First-principles data

Crystal, Theory, Remark, Result
interface between a-Zr0.6Zn0.4O1.6 and Si, r2SCAN, a learned potential made the glass; this method failed its lab check, mass density of the insulator 5.439 g/cc; optical permittivity of the dielectric 4.397
amorphous Mg0.5Ti0.5O1.29N0.14 on SiGe3, r2SCAN, a learned potential made the glass; this method failed its lab check, mass density of the insulator 3.349 g/cc; optical permittivity of the dielectric 4.166
amorphous Hf0.9Sc0.1O1.95 on Si, r2SCAN, a learned potential made the glass; this method failed its lab check, mass density of the insulator 8.464 g/cc; optical permittivity of the dielectric 4.087
interface between a-Si0.9Al0.1O1.95 and InAlAs2, r2SCAN, a learned potential made the glass; this method failed its lab check, mass density of the insulator 2.259 g/cc; optical permittivity of the dielectric 2.162
amorphous Al0.8Si0.2O0.97N0.42 on 4H-SiC, r2SCAN, a learned potential made the glass, mass density of the insulator 2.76 g/cc; optical permittivity of the dielectric 2.94
interface between a-Sn0.8Hf0.2O1.22N0.52 and GaN, r2SCAN, a learned potential made the glass, mass density of the insulator 6.525 g/cc
interface between a-Nd2O3 and 4H-SiC, r2SCAN, a learned potential made the glass, mass density of the insulator 6.466 g/cc; optical permittivity of the dielectric 4.085